{"compound": "hexagonal CsCr3Se3", "space_group": "P63/m", "method": "PBE", "magnetic moment per formula unit [μB]": 0.00}
{"compound": "cubic VAu3", "space_group": "Pm-3m", "method": "optB88-vdW", "remark": "other calculations of this phase find no net moment", "magnetic moment per formula unit [μB]": 3.45}
{"compound": "rhombohedral V2WFe2", "space_group": "R-3m", "method": "LAK", "remark": "doubtful; another spin order may be lower", "magnetic moment per formula unit [μB]": 2.96}
{"compound": "trigonal Al2(BO3)F3", "space_group": "P321", "method": "r2SCAN", "magnetic moment per formula unit [μB]": 0.00}
{"compound": "hexagonal BaCaV2O6", "space_group": "P-6m2", "method": "PBE", "magnetic moment per formula unit [μB]": 0.49}
{"compound": "monoclinic Pb8Ti15TcO39N", "space_group": "Cm", "method": "r²SCANh", "magnetic moment per formula unit [μB]": 0.00}
{"compound": "Sr2SnC3", "space_group": "P-1", "method": "r²SCAN+rVV10", "remark": "the magnetic order is undecided", "magnetic moment per formula unit [μB]": 0.19}
{"compound": "GaAl7P8", "space_group": "F-43m", "method": "r²SCAN+rVV10", "magnetic moment per formula unit [μB]": 0.00}
{"compound": "orthorhombic PtPO2F6", "space_group": "Cmmm", "method": "rVV10", "remark": "another spin order may be lower", "magnetic moment per formula unit [μB]": 1.0}
{"compound": "orthorhombic Fe2O3", "space_group": "Pnnm", "method": "r²SCAN+U", "magnetic moment per formula unit [μB]": 0.00}
{"compound": "cubic CaPt3", "space_group": "Pm-3m", "method": "r2SCAN", "magnetic moment per formula unit [μB]": 0.00}
{"compound": "hexagonal Mn3Cu3Ge2", "space_group": "P-6m2", "method": "r2SCAN", "magnetic moment per formula unit [μB]": 0.00}